Calculated properties

Within r²SCAN, Li2Sc2HfC2O2 [R-3m] is found to have a volume of the conventional unit cell (hexagonal axes) of 291.9 Å³ and a number of atoms in the cell of 27.